DFT results

formula & symmetry & system & expt. & functional & result \\
\hline
hexagonal Mn5Si3 & P63/mcm & - & standard entropy 238.6 J/(mol K) (298 K) & r2SCAN, harmonic & ratio of the lowest phonon gap's upper edge to its lower (1 if there is no gap) by r2SCAN 1; zero-point energy by r2SCAN 47.0 meV per atom; vibrational entropy at 298 K by r2SCAN 191.2 J/(mol K) \\
Cs$_{2}$Tl$_{8}$Al$_{10}$HfGe$_{9}$O$_{40}$ & #81 & - & - & r2SCAN, harmonic & ratio of the lowest phonon gap's upper edge to its lower (1 if there is no gap) by r2SCAN 1.02; zero-point energy by r2SCAN 71.0 meV per atom; vibrational entropy at 298 K by r2SCAN 1750 J/(mol K) \\
MgB$_{9}$N & #166 & element: Mg & - & r2SCAN, harmonic & ratio of the lowest phonon gap's upper edge to its lower (1 if there is no gap) by r2SCAN 1.09; zero-point energy by r2SCAN 128.7 meV per atom; vibrational entropy at 298 K by r2SCAN 80 J/(mol K); mean frequency of Mg's vibrations by r2SCAN 208 cm⁻¹; mean force constant of Mg by r2SCAN 76 N/m; root-mean-square displacement of Mg along one axis at 0 K by r2SCAN 0.0624 Å \\
3R-CuGaO$_{2}$ & - & element: Cu & standard entropy 83.3 J/(mol K) (298 K) & r2SCAN, harmonic & ratio of the lowest phonon gap's upper edge to its lower (1 if there is no gap) by r2SCAN 1.11; zero-point energy by r2SCAN 65.2 meV per atom; vibrational entropy at 298 K by r2SCAN 81.6 J/(mol K); mean frequency of Cu's vibrations by r2SCAN 166 cm⁻¹; mean force constant of Cu by r2SCAN 169 N/m; root-mean-square displacement of Cu along one axis at 0 K by r2SCAN 0.0471 Å \\
Na$_{2}$Si$_{2}$O$_{5}$ & #4 & - & Na2Si2O5 (phase not stated): standard entropy 39.4 cal/(mol K) (298 K) & r2SCAN, harmonic & ratio of the lowest phonon gap's upper edge to its lower (1 if there is no gap) by r2SCAN 1.2; zero-point energy by r2SCAN 85.1 meV per atom; vibrational entropy at 298 K by r2SCAN 155.7 J/(mol K) \\
Mg$_{2}$AsN$_{3}$ & #36 & - & - & r2SCAN, harmonic & ratio of the lowest phonon gap's upper edge to its lower (1 if there is no gap) by r2SCAN 1.07; zero-point energy by r2SCAN 82.0 meV per atom; vibrational entropy at 298 K by r2SCAN 85.8 J/(mol K) \\
Hf$_{3}$GeO$_{8}$ & #121 & - & - & r2SCAN, harmonic & ratio of the lowest phonon gap's upper edge to its lower (1 if there is no gap) by r2SCAN 1.01; zero-point energy by r2SCAN 71.9 meV per atom; vibrational entropy at 298 K by r2SCAN 223 J/(mol K) \\
Al$_{4}$GeSb$_{2}$Te & #121 & - & - & r2SCAN+rVV10, harmonic & ratio of the lowest phonon gap's upper edge to its lower (1 if there is no gap) by r2SCAN 1.44; zero-point energy by r2SCAN 37.5 meV per atom; vibrational entropy at 298 K by r2SCAN 255.2 J/(mol K) \\
La$_{2}$RuRh$_{4}$B$_{4}$ & #69 & - & - & r2SCAN, harmonic & ratio of the lowest phonon gap's upper edge to its lower (1 if there is no gap) by r2SCAN 1.34; zero-point energy by r2SCAN 52.0 meV per atom; vibrational entropy at 298 K by r2SCAN 276 J/(mol K) \\
Mg$_{13}$TeS$_{12}$ & #12 & - & - & r2SCAN, harmonic & ratio of the lowest phonon gap's upper edge to its lower (1 if there is no gap) by r2SCAN 1; zero-point energy by r2SCAN 40.3 meV per atom; vibrational entropy at 298 K by r2SCAN 692 J/(mol K) \\
Ti2Pt15Sn3 & R-3m & - & - & r2SCAN, harmonic & ratio of the lowest phonon gap's upper edge to its lower (1 if there is no gap) by r2SCAN 1; zero-point energy by r2SCAN 22.0 meV per atom; vibrational entropy at 298 K by r2SCAN 830 J/(mol K) \\
Sc$_{6}$IrO$_{12}$ & #148 & - & - & harmonic phonons (r2SCAN, with PBEsol+U's Born charges) & ratio of the lowest phonon gap's upper edge to its lower (1 if there is no gap) by r2SCAN 1.01; zero-point energy by r2SCAN 69.5 meV per atom; vibrational entropy at 298 K by r2SCAN 325 J/(mol K); harmonic heat capacity at 298 K by r2SCAN 357 J/(mol K) \\